| Formula | Symmetry | Method | Unit-cell volume (3 atoms) [Å³] |
|---|---|---|---|
| RbZnAs | P-6m2 | DFT-r2SCAN | 85.08 |